glassy As14Ge21S38Sb27 by r²SCAN+rVV10 (remark: a learned potential made the glass) → density ρ 4.381 g/cm^3, E-modulus 29.110 GPa, average number of nearest neighbors per atom 2.860, mean bond length ⟨d⟩ 2.492 Å, ΔE_form -0.097 eV/atom
Sn(100) grown on Bi(01-12) by r²SCAN+rVV10 → ideal work of separation 0.741 J/m², minimum atom–atom distance between film and substrate 3.20 Å, work function of Sn minus that of Bi 0.0424 eV